DFT results

- orthorhombic BaSb2Zn2 (Pnma, no. 62), electrons in the conduction band: HSE06 + SOC Seebeck coefficient at 600 K (doping 1e+18 per cm³) -61 μV/K, Seebeck coefficient at 600 K (doping 1e+19 per cm³) -110 μV/K, Seebeck coefficient at 600 K (doping 1e+20 per cm³) -109 μV/K
- rhombohedral O8Se2SrZn (R-3, no. 148), hole-type charge carriers: r2SCAN + SOC (remark: The holes are so heavy that they may hop rather than move in bands, which the calculation assumes) Seebeck coefficient at 600 K (doping 1e+18 per cm³) 868 μV/K, Seebeck coefficient at 600 K (doping 1e+19 per cm³) 670 μV/K, Seebeck coefficient at 600 K (doping 1e+20 per cm³) 471 μV/K, Seebeck coefficient at 600 K (doping 1e+21 per cm³) 273 μV/K
- karrooite (MgO5Ti2), electrons in the conduction band: HSE06 + SOC Seebeck coefficient at 600 K (doping 1e+18 per cm³) -730 μV/K, Seebeck coefficient at 600 K (doping 1e+19 per cm³) -532 μV/K, Seebeck coefficient at 600 K (doping 1e+20 per cm³) -334 μV/K, Seebeck coefficient at 600 K (doping 1e+21 per cm³) -141 μV/K
- rhombohedral ordered LiTa0.5Nb0.5O3 (R3, no. 146), electrons in the conduction band: HSE06 + SOC Seebeck coefficient at 600 K (doping 1e+18 per cm³) -801 μV/K, Seebeck coefficient at 600 K (doping 1e+19 per cm³) -603 μV/K, Seebeck coefficient at 600 K (doping 1e+20 per cm³) -405 μV/K, Seebeck coefficient at 600 K (doping 1e+21 per cm³) -213 μV/K
- monoclinic Ca2Hf3O8 (C2/m, no. 12), hole-type charge carriers: HSE06 + SOC Seebeck coefficient at 600 K (doping 1e+18 per cm³) 800 μV/K, Seebeck coefficient at 600 K (doping 1e+19 per cm³) 601 μV/K, Seebeck coefficient at 600 K (doping 1e+20 per cm³) 403 μV/K, Seebeck coefficient at 600 K (doping 1e+21 per cm³) 204 μV/K
- orthorhombic BeLi2O4Si (C222_1, no. 20), electrons in the conduction band: HSE06 + SOC Seebeck coefficient at 600 K (doping 1e+18 per cm³) -511 μV/K, Seebeck coefficient at 600 K (doping 1e+19 per cm³) -315 μV/K, Seebeck coefficient at 600 K (doping 1e+20 per cm³) -137 μV/K
- monoclinic Ag2GeHgS3Se (Cm, no. 8), hole-type charge carriers: r2SCAN + SOC (remark: The undoped crystal's own electrons and holes change the coefficient by 10 μV/K or more up to 10¹⁹ per cm³ at 600 K and up to 10²⁰ at 900 K, and the second set's often at heavier doping and lower temperature too. Those values, of which some even have their sign reversed, hang on the gap, and on giving electrons and holes the same relaxation time. r2SCAN usually makes a gap too narrow. HSE06 gives these bands a gap of 1.04 eV) Seebeck coefficient at 600 K (doping 1e+18 per cm³) 11 μV/K, Seebeck coefficient at 600 K (doping 1e+19 per cm³) 493 μV/K, Seebeck coefficient at 600 K (doping 1e+20 per cm³) 322 μV/K, Seebeck coefficient at 600 K (doping 1e+21 per cm³) 139 μV/K
- tetragonal CuIn5S4Se4 (P-42m, no. 111), electrons in the conduction band: HSE06 + SOC Seebeck coefficient at 600 K (doping 1e+18 per cm³) -358 μV/K, Seebeck coefficient at 600 K (doping 1e+19 per cm³) -175 μV/K, Seebeck coefficient at 600 K (doping 1e+20 per cm³) -56 μV/K
- orthorhombic Cu2SnTe3 (Imm2, no. 44), hole-type charge carriers: HSE06 + SOC Seebeck coefficient at 600 K (doping 1e+18 per cm³) -26 μV/K, Seebeck coefficient at 600 K (doping 1e+19 per cm³) 0 μV/K, Seebeck coefficient at 600 K (doping 1e+20 per cm³) 113 μV/K, Seebeck coefficient at 600 K (doping 1e+21 per cm³) 55 μV/K
- tetragonal GeHg2Se4 (I-4, no. 82), hole-type charge carriers: r2SCAN + SOC (remark: The undoped crystal's own electrons and holes change the coefficient by 10 μV/K or more up to 10¹⁹ per cm³ at 900 K, and the second set's often at heavier doping and lower temperature too. Those values hang on the gap, and on giving electrons and holes the same relaxation time. r2SCAN usually makes a gap too narrow. HSE06 gives these bands a gap of 1.14 eV) Seebeck coefficient at 600 K (doping 1e+18 per cm³) 618 μV/K, Seebeck coefficient at 600 K (doping 1e+19 per cm³) 425 μV/K, Seebeck coefficient at 600 K (doping 1e+20 per cm³) 244 μV/K, Seebeck coefficient at 600 K (doping 1e+21 per cm³) 119 μV/K
- tetragonal BiO8V2Y (I-4m2, no. 119), electrons in the conduction band: r2SCAN + SOC Seebeck coefficient at 600 K (doping 1e+18 per cm³) -759 μV/K, Seebeck coefficient at 600 K (doping 1e+19 per cm³) -561 μV/K, Seebeck coefficient at 600 K (doping 1e+20 per cm³) -363 μV/K, Seebeck coefficient at 600 K (doping 1e+21 per cm³) -167 μV/K
- Te2Se (P63mc), holes: r2SCAN + SOC (remark: The undoped crystal's own electrons and holes change the coefficient by 10 μV/K or more up to 10¹⁹ per cm³ at 600 K and up to 10²⁰ at 900 K, and the second set's often at heavier doping and lower temperature too. Those values, of which some even have their sign reversed, hang on the gap, and on giving electrons and holes the same relaxation time. r2SCAN usually makes a gap too narrow. HSE06 gives these bands a gap of 0.41 eV) Seebeck coefficient at 600 K (doping 1e+18 per cm³) 30 μV/K, Seebeck coefficient at 600 K (doping 1e+19 per cm³) 392 μV/K, Seebeck coefficient at 600 K (doping 1e+20 per cm³) 316 μV/K, Seebeck coefficient at 600 K (doping 1e+21 per cm³) 134 μV/K
- orthorhombic AsLa3S6 (Cmc2_1, no. 36), electrons in the conduction band: r2SCAN + SOC Seebeck coefficient at 600 K (doping 1e+18 per cm³) -706 μV/K, Seebeck coefficient at 600 K (doping 1e+19 per cm³) -508 μV/K, Seebeck coefficient at 600 K (doping 1e+20 per cm³) -310 μV/K, Seebeck coefficient at 600 K (doping 1e+21 per cm³) -118 μV/K
- monoclinic N6Zn (P2_1/c, no. 14), electrons in the conduction band: r2SCAN + SOC (remark: The electrons are so heavy that they may hop rather than move in bands, which the calculation assumes) Seebeck coefficient at 600 K (doping 1e+18 per cm³) -759 μV/K, Seebeck coefficient at 600 K (doping 1e+19 per cm³) -560 μV/K, Seebeck coefficient at 600 K (doping 1e+20 per cm³) -361 μV/K, Seebeck coefficient at 600 K (doping 1e+21 per cm³) -158 μV/K
- tetragonal ordered Mg0.5Cd0.5SiAs2 (I-4, no. 82), electrons in the conduction band: r2SCAN + SOC Seebeck coefficient at 600 K (doping 1e+18 per cm³) -506 μV/K, Seebeck coefficient at 600 K (doping 1e+19 per cm³) -316 μV/K, Seebeck coefficient at 600 K (doping 1e+20 per cm³) -175 μV/K, Seebeck coefficient at 600 K (doping 1e+21 per cm³) -81 μV/K
- 1T-TiS2 (P-3m1), holes: HSE06 + SOC Seebeck coefficient at 600 K (doping 1e+18 per cm³) 484 μV/K, Seebeck coefficient at 600 K (doping 1e+19 per cm³) 362 μV/K, Seebeck coefficient at 600 K (doping 1e+20 per cm³) 195 μV/K, Seebeck coefficient at 600 K (doping 1e+21 per cm³) 79 μV/K
- Bi2Ga4O9 (Pbam), holes: r2SCAN + SOC Seebeck coefficient at 600 K (doping 1e+18 per cm³) 830 μV/K, Seebeck coefficient at 600 K (doping 1e+19 per cm³) 632 μV/K, Seebeck coefficient at 600 K (doping 1e+20 per cm³) 433 μV/K, Seebeck coefficient at 600 K (doping 1e+21 per cm³) 233 μV/K
- Cs2NaAl3F12 (R-3m), holes: HSE06 + SOC (remark: The holes are so heavy that they may hop rather than move in bands, which the calculation assumes) Seebeck coefficient at 600 K (doping 1e+18 per cm³) 880 μV/K, Seebeck coefficient at 600 K (doping 1e+19 per cm³) 682 μV/K, Seebeck coefficient at 600 K (doping 1e+20 per cm³) 484 μV/K, Seebeck coefficient at 600 K (doping 1e+21 per cm³) 285 μV/K
- monoclinic AsO5Sb (C2/c, no. 15), hole-type charge carriers: r2SCAN + SOC Seebeck coefficient at 600 K (doping 1e+18 per cm³) 799 μV/K, Seebeck coefficient at 600 K (doping 1e+19 per cm³) 601 μV/K, Seebeck coefficient at 600 K (doping 1e+20 per cm³) 402 μV/K, Seebeck coefficient at 600 K (doping 1e+21 per cm³) 204 μV/K
- tetragonal Br5CdCs3 (I4/mcm, no. 140), electrons in the conduction band: r2SCAN + SOC Seebeck coefficient at 600 K (doping 1e+18 per cm³) -497 μV/K, Seebeck coefficient at 600 K (doping 1e+19 per cm³) -301 μV/K, Seebeck coefficient at 600 K (doping 1e+20 per cm³) -128 μV/K
- monoclinic ordered CuIn0.5Ga0.5TeSe (C2, no. 5), hole-type charge carriers: r2SCAN + SOC (remark: The undoped crystal's own electrons and holes change the coefficient by 10 μV/K or more up to 10¹⁹ per cm³ at 600 K and up to 10¹⁹ at 900 K, and the second set's often at heavier doping and lower temperature too. Those values, of which some even have their sign reversed, hang on the gap, and on giving electrons and holes the same relaxation time. r2SCAN usually makes a gap too narrow. HSE06 gives these bands a gap of 0.84 eV) Seebeck coefficient at 600 K (doping 1e+18 per cm³) 7 μV/K, Seebeck coefficient at 600 K (doping 1e+19 per cm³) 359 μV/K, Seebeck coefficient at 600 K (doping 1e+20 per cm³) 207 μV/K, Seebeck coefficient at 600 K (doping 1e+21 per cm³) 95 μV/K
- monoclinic ordered Mg0.5Cd0.5Te0.25Se0.75 (C2, no. 5), hole-type charge carriers: r2SCAN + SOC Seebeck coefficient at 600 K (doping 1e+18 per cm³) 654 μV/K, Seebeck coefficient at 600 K (doping 1e+19 per cm³) 456 μV/K, Seebeck coefficient at 600 K (doping 1e+20 per cm³) 267 μV/K, Seebeck coefficient at 600 K (doping 1e+21 per cm³) 114 μV/K
- monoclinic Cu3KSe2 (C2/m, no. 12), hole-type charge carriers: HSE06 + SOC Seebeck coefficient at 600 K (doping 1e+18 per cm³) 634 μV/K, Seebeck coefficient at 600 K (doping 1e+19 per cm³) 436 μV/K, Seebeck coefficient at 600 K (doping 1e+20 per cm³) 238 μV/K, Seebeck coefficient at 600 K (doping 1e+21 per cm³) 79 μV/K
- SrCa2SbN (P4/mmm), holes: HSE06 + SOC Seebeck coefficient at 600 K (doping 1e+18 per cm³) 475 μV/K, Seebeck coefficient at 600 K (doping 1e+19 per cm³) 280 μV/K, Seebeck coefficient at 600 K (doping 1e+20 per cm³) 115 μV/K
- monoclinic Be2MgS3 (Cc, no. 9), hole-type charge carriers: r2SCAN + SOC Seebeck coefficient at 600 K (doping 1e+18 per cm³) 700 μV/K, Seebeck coefficient at 600 K (doping 1e+19 per cm³) 502 μV/K, Seebeck coefficient at 600 K (doping 1e+20 per cm³) 310 μV/K, Seebeck coefficient at 600 K (doping 1e+21 per cm³) 145 μV/K
- monoclinic BK2LiO3 (C2, no. 5), hole-type charge carriers: r2SCAN + SOC (remark: The holes are so heavy that they may hop rather than move in bands, which the calculation assumes) Seebeck coefficient at 600 K (doping 1e+18 per cm³) 822 μV/K, Seebeck coefficient at 600 K (doping 1e+19 per cm³) 624 μV/K, Seebeck coefficient at 600 K (doping 1e+20 per cm³) 425 μV/K, Seebeck coefficient at 600 K (doping 1e+21 per cm³) 223 μV/K
- Sr2Pd3P3 (Immm), holes: HSE06 + SOC Seebeck coefficient at 600 K (doping 1e+18 per cm³) -2 μV/K, Seebeck coefficient at 600 K (doping 1e+19 per cm³) -2 μV/K, Seebeck coefficient at 600 K (doping 1e+20 per cm³) -2 μV/K, Seebeck coefficient at 600 K (doping 1e+21 per cm³) -5 μV/K
- monoclinic Al2As3In (Cc, no. 9), hole-type charge carriers: HSE06 + SOC Seebeck coefficient at 600 K (doping 1e+18 per cm³) 591 μV/K, Seebeck coefficient at 600 K (doping 1e+19 per cm³) 394 μV/K, Seebeck coefficient at 600 K (doping 1e+20 per cm³) 211 μV/K, Seebeck coefficient at 600 K (doping 1e+21 per cm³) 87 μV/K
- monoclinic ordered PbZr0.5Ti0.5O3 (Cm, no. 8), electrons in the conduction band: r2SCAN + SOC Seebeck coefficient at 600 K (doping 1e+18 per cm³) -653 μV/K, Seebeck coefficient at 600 K (doping 1e+19 per cm³) -456 μV/K, Seebeck coefficient at 600 K (doping 1e+20 per cm³) -269 μV/K, Seebeck coefficient at 600 K (doping 1e+21 per cm³) -129 μV/K
- wurtzite InP (P6_3mc, no. 186), hole-type charge carriers: HSE06 + SOC Seebeck coefficient at 600 K (doping 1e+18 per cm³) 591 μV/K, Seebeck coefficient at 600 K (doping 1e+19 per cm³) 394 μV/K, Seebeck coefficient at 600 K (doping 1e+20 per cm³) 211 μV/K, Seebeck coefficient at 600 K (doping 1e+21 per cm³) 81 μV/K
- clinopyroxene GeMgO3 (C2/c, no. 15), hole-type charge carriers: r2SCAN + SOC Seebeck coefficient at 600 K (doping 1e+18 per cm³) 753 μV/K, Seebeck coefficient at 600 K (doping 1e+19 per cm³) 555 μV/K, Seebeck coefficient at 600 K (doping 1e+20 per cm³) 358 μV/K, Seebeck coefficient at 600 K (doping 1e+21 per cm³) 173 μV/K
- trigonal As2CaCd2 (P-3m1, no. 164), electrons in the conduction band: HSE06 + SOC Seebeck coefficient at 600 K (doping 1e+18 per cm³) -296 μV/K, Seebeck coefficient at 600 K (doping 1e+19 per cm³) -142 μV/K, Seebeck coefficient at 600 K (doping 1e+20 per cm³) -79 μV/K